First-principles data

Q: What does r²SCAN+rVV10 give for TaSe3 (P21/m)?
A: The vibrational free energy F_vib at T = 50 K is 29 meV per atom, the vibrational free energy F_vib at T = 100 K is 25 meV per atom, the vibrational free energy F_vib at T = 200 K is 6 meV per atom, the vibrational free energy F_vib at T = 298 K is -24 meV per atom, the vibrational free energy F_vib at T = 600 K is -161 meV per atom and the vibrational free energy F_vib at T = 1000 K is -401 meV per atom.

Task: estimate the r²SCAN+rVV10 result for NdKSiS4 (P2_1).
Answer: vibrational free energy F_vib at T = 50 K 41 meV per atom, vibrational free energy F_vib at T = 100 K 37 meV per atom, vibrational free energy F_vib at T = 200 K 20 meV per atom, vibrational free energy F_vib at T = 298 K -7 meV per atom, vibrational free energy F_vib at T = 600 K -130 meV per atom and vibrational free energy F_vib at T = 1000 K -352 meV per atom

Q: What does r²SCAN+rVV10 give for ilmenite-type TlSbO3 (R-3)?
A: The vibrational free energy F_vib at T = 50 K is 60 meV per atom, the vibrational free energy F_vib at T = 100 K is 57 meV per atom, the vibrational free energy F_vib at T = 200 K is 42 meV per atom, the vibrational free energy F_vib at T = 298 K is 19 meV per atom, the vibrational free energy F_vib at T = 600 K is -87 meV per atom and the vibrational free energy F_vib at T = 1000 K is -282 meV per atom.

Task: estimate the r2SCAN result for RuZnLa2O6 (R-3).
Answer: vibrational free energy F_vib at T = 50 K 53 meV per atom, vibrational free energy F_vib at T = 100 K 51 meV per atom, vibrational free energy F_vib at T = 200 K 39 meV per atom, vibrational free energy F_vib at T = 298 K 18 meV per atom, vibrational free energy F_vib at T = 600 K -85 meV per atom and vibrational free energy F_vib at T = 1000 K -278 meV per atom

Q: What does r²SCAN+rVV10 give for Ba5Sb3 (P63/mcm)?
A: The vibrational free energy F_vib at T = 50 K is 12 meV per atom, the vibrational free energy F_vib at T = 100 K is 1 meV per atom, the vibrational free energy F_vib at T = 200 K is -35 meV per atom, the vibrational free energy F_vib at T = 298 K is -84 meV per atom, the vibrational free energy F_vib at T = 600 K is -278 meV per atom and the vibrational free energy F_vib at T = 1000 K is -596 meV per atom.

Q: What does r²SCAN+rVV10 give for Bi6MnTe10 (R-3m)?
A: The vibrational free energy F_vib at T = 50 K is 14 meV per atom, the vibrational free energy F_vib at T = 100 K is 5 meV per atom, the vibrational free energy F_vib at T = 200 K is -29 meV per atom, the vibrational free energy F_vib at T = 298 K is -75 meV per atom, the vibrational free energy F_vib at T = 600 K is -261 meV per atom and the vibrational free energy F_vib at T = 1000 K is -567 meV per atom.

Q: What does r2SCAN give for Ag2GeS3 (Imm2)?
A: The vibrational free energy F_vib at T = 50 K is 31 meV per atom, the vibrational free energy F_vib at T = 100 K is 24 meV per atom, the vibrational free energy F_vib at T = 298 K is -36 meV per atom, the vibrational free energy F_vib at T = 600 K is -186 meV per atom and the vibrational free energy F_vib at T = 1000 K is -443 meV per atom.

Task: estimate the r2SCAN result for GaBe2CuS4 (I-42m).
Answer: vibrational free energy F_vib at T = 50 K 56 meV per atom, vibrational free energy F_vib at T = 100 K 54 meV per atom, vibrational free energy F_vib at T = 200 K 44 meV per atom, vibrational free energy F_vib at T = 298 K 26 meV per atom, vibrational free energy F_vib at T = 600 K -69 meV per atom and vibrational free energy F_vib at T = 1000 K -252 meV per atom

Task: estimate the r2SCAN result for Pd2O2F3 (C2/c).
Answer: vibrational free energy F_vib at T = 50 K 62 meV per atom, vibrational free energy F_vib at T = 100 K 60 meV per atom, vibrational free energy F_vib at T = 200 K 51 meV per atom, vibrational free energy F_vib at T = 298 K 35 meV per atom, vibrational free energy F_vib at T = 600 K -53 meV per atom and vibrational free energy F_vib at T = 1000 K -226 meV per atom

Task: estimate the r²SCAN+rVV10 result for AlGeSe (R-3m).
Answer: vibrational free energy F_vib at T = 50 K 38 meV per atom, vibrational free energy F_vib at T = 100 K 35 meV per atom, vibrational free energy F_vib at T = 200 K 17 meV per atom, vibrational free energy F_vib at T = 298 K -10 meV per atom, vibrational free energy F_vib at T = 600 K -134 meV per atom and vibrational free energy F_vib at T = 1000 K -358 meV per atom

Task: estimate the r²SCAN+rVV10 result for PdSe2Br6 (P-1).
Answer: vibrational free energy F_vib at T = 50 K 20 meV per atom, vibrational free energy F_vib at T = 100 K 12 meV per atom, vibrational free energy F_vib at T = 200 K -19 meV per atom, vibrational free energy F_vib at T = 298 K -60 meV per atom, vibrational free energy F_vib at T = 600 K -233 meV per atom and vibrational free energy F_vib at T = 1000 K -520 meV per atom

Task: estimate the r²SCAN+U result for V3ZnO7 (P-1).
Answer: vibrational free energy F_vib at T = 50 K 71 meV per atom, vibrational free energy F_vib at T = 100 K 70 meV per atom, vibrational free energy F_vib at T = 200 K 62 meV per atom, vibrational free energy F_vib at T = 298 K 47 meV per atom, vibrational free energy F_vib at T = 600 K -34 meV per atom and vibrational free energy F_vib at T = 1000 K -196 meV per atom